DFT results

Formula, Space group, Functional, Result
fluorite-type nickel disilicide, -, GFN1-xTB (tight binding), unit cell volume 179.6 Å³; number of atoms in the cell 12
cubic MgCr₂O₄ (magnesium chromite), "Fd3̄m, cubic", r2SCAN, unit cell volume 578.5 Å³; number of atoms in the cell 56
monoclinic ZrWSn₂S₈, "C2/m, monoclinic", LDA, unit cell volume (Z = 2) 521.8 Å³
orthorhombic VAl₂Fe, "Fmmm, orthorhombic", r2SCAN, unit cell volume 219.2 Å³; number of atoms in the cell 16; volume per atom 13.70 Å³
TaTiO4, Cmmm, revPBE, unit cell volume (12 atoms) 139.0 Å³; volume per atom 11.58 Å³
trigonal BaGaSnH, "P3m1, trigonal", r2SCAN, unit cell volume (Z = 1) 97.04 Å³; volume per atom 24.26 Å³
CaB5O7F3, Cmc21, r2SCAN, unit cell volume 659.2 Å³; number of formula units Z 4
orthorhombic RhVO₄ (rhodium vanadate), "Pnc2, orthorhombic", r2SCAN, unit cell volume (12 atoms) 120.5 Å³
orthorhombic Eu₄Ge₃Si, "Pmm2, orthorhombic", r2SCAN, unit cell volume 206.7 Å³; number of formula units Z 1
B20 iron germanide, "P2₁3, cubic", r2SCAN, unit cell volume (Z = 4) 105.4 Å³
orthorhombic Co₂Ge (dicobalt germanide), "Pnma, orthorhombic", PBEsol, unit cell volume 133.0 Å³; number of atoms in the cell 12
orthorhombic CsK₂GaBr₄, "Cmcm, orthorhombic", r2SCAN+rVV10, unit cell volume (32 atoms) 1197 Å³
FeMn2SO7, Cm, PBE+U, unit cell volume 278.3 Å³; number of formula units Z 2; volume per atom 12.65 Å³
triclinic Na₄Fe₅O₁₀, "P1̄, triclinic", r2SCAN+U, unit cell volume (Z = 1) 210.9 Å³
orthorhombic InGaBi₂, "Pmm2, orthorhombic", PET-MAD-S 1.6 (machine-learned potential), unit cell volume 112.5 Å³; number of formula units Z 1
trigonal WAlN₂, "P3m1, trigonal", r2SCAN, unit cell volume 44.36 Å³; number of formula units Z 1
monoclinic Ba₂ZnNAs, "P2₁/m, monoclinic", r2SCAN, unit cell volume (Z = 2) 261.6 Å³
tetragonal SrPbSn₂O₆, "P4/mmm, tetragonal", SevenNet-0 (machine-learned potential), unit cell volume 139.6 Å³; number of atoms in the cell 10
tetragonal TiTaCoAl₅, "P4/mmm, tetragonal", LDA, unit cell volume (Z = 1) 115.3 Å³; volume per atom 14.41 Å³
Hf5In2N3, R-3m, r2SCAN, "unit cell volume (hexagonal axes, 30 atoms) 467.2 Å³; volume per atom 15.57 Å³"
orthorhombic Rh₂Si, "Pnma, orthorhombic", MS2, unit cell volume (Z = 4) 155.3 Å³; volume per atom 12.94 Å³
orthorhombic ordered Mg₀.₅Zn₀.₅O, "Pmn2₁, orthorhombic", WC, unit cell volume (8 atoms) 99.66 Å³
CaLaCo4As4, P4/mmm, r2SCAN, unit cell volume (10 atoms) 167.7 Å³; volume per atom 16.77 Å³
orthorhombic ordered Ba₀.₅Sr₀.₅HfO₃, "Imm2, orthorhombic", PET-OMAD-S (machine-learned potential), unit cell volume 277.9 Å³; number of atoms in the cell 20; volume per atom 13.90 Å³
trigonal Cs₃Er(AsO₄)₂, "P3̄m1, trigonal", r2SCAN, unit cell volume 263.5 Å³; number of formula units Z 1
NaBaBP2, Fmmm, r2SCAN, unit cell volume 1046 Å³; number of formula units Z 8; volume per atom 26.15 Å³
TiIr2Zn, P4/mmm, PBEsol, unit cell volume 55.52 Å³; number of atoms in the cell 4
trigonal YMgCBr, "P3̄m1, trigonal", HSE06+D3, unit cell volume 151.3 Å³; number of atoms in the cell 8
orthorhombic Ni₂Pd₂Si, "Cmmm, orthorhombic", PET-OMat-S (machine-learned potential), unit cell volume (Z = 2) 136.5 Å³; volume per atom 13.65 Å³
TbNi5Sb, R-3m, PBE, "unit cell volume (hexagonal axes, 42 atoms) 600.2 Å³"
hexagonal BaAlSi, "P6̄m2, hexagonal", r2SCAN, unit cell volume (15 atoms) 417.9 Å³
tetragonal YAgCu, "I4mm, tetragonal", PET-OMAD-S (machine-learned potential), unit cell volume (6 atoms) 112.7 Å³